DFT results

| Formula | Symmetry | Functional | Result |
|---|---|---|---|
| In2GaF5 | C2/c | r2SCAN + spin-orbit coupling | valence-band spin splitting 0.00 meV; valence-band spin-splitting strength α_v 0.00 eV Å; spin splitting of the conduction band 0.00 meV; conduction-band spin-splitting coefficient α 0.00 eV Å |
| Ni₂ZrMgSb₂ | I-42d | r2SCAN + spin-orbit coupling | valence-band spin splitting 5 meV; valence-band spin-splitting strength α_v 0.24 eV Å; spin splitting of the conduction band 3 meV; conduction-band spin-splitting coefficient α 0.13 eV Å |
| Ga₄Y₂Sr₆O₁₅ | C2 | r2SCAN + spin-orbit coupling | valence-band spin splitting 0.00 meV; spin splitting of the conduction band 0.00 meV |
| MgCuNa₂Br₅ | Cmc2₁ | r2SCAN + spin-orbit coupling | valence-band spin splitting 7 meV; valence-band spin-splitting strength α_v 0.17 eV Å; spin splitting of the conduction band 0.00 meV |
| Ba₂S₃ | I4₁md | r2SCAN + spin-orbit coupling | valence-band spin splitting 0.00 meV; spin splitting of the conduction band 1 meV |
| MgK₂Cl₃F | Immm | r2SCAN + spin-orbit coupling | valence-band spin splitting 0.00 meV; valence-band spin-splitting strength α_v 0.00 eV Å; spin splitting of the conduction band 0.00 meV; conduction-band spin-splitting coefficient α 0.00 eV Å |
| Pt₄BaAs₆ | C2/c | r2SCAN + spin-orbit coupling | valence-band spin splitting 0.00 meV; valence-band spin-splitting strength α_v 0.00 eV Å; spin splitting of the conduction band 0.00 meV; conduction-band spin-splitting coefficient α 0.00 eV Å |
| Cu₂RbI₃ | Cmcm | r2SCAN + spin-orbit coupling | valence-band spin splitting 0.00 meV; valence-band spin-splitting strength α_v 0.00 eV Å; spin splitting of the conduction band 0.00 meV; conduction-band spin-splitting coefficient α 0.00 eV Å |
| PtI₄O₁₂ | P-1 | r2SCAN + spin-orbit coupling | valence-band spin splitting 0.00 meV; valence-band spin-splitting strength α_v 0.00 eV Å; spin splitting of the conduction band 0.00 meV; conduction-band spin-splitting coefficient α 0.00 eV Å |
| ZnBaCl₄ | Pnna | r2SCAN + spin-orbit coupling | valence-band spin splitting 0.00 meV; valence-band spin-splitting strength α_v 0.00 eV Å; spin splitting of the conduction band 0.00 meV; conduction-band spin-splitting coefficient α 0.00 eV Å |
| C₁₀H₁₀O₄ | P-1 | r2SCAN + spin-orbit coupling | valence-band spin splitting 0.00 meV; valence-band spin-splitting strength α_v 0.00 eV Å; spin splitting of the conduction band 0.00 meV; conduction-band spin-splitting coefficient α 0.00 eV Å |
| braggite Pt₃PdS₄ | - | r2SCAN + spin-orbit coupling | valence-band spin splitting 0.00 meV; valence-band spin-splitting strength α_v 0.00 eV Å; spin splitting of the conduction band 0.00 meV; conduction-band spin-splitting coefficient α 0.00 eV Å |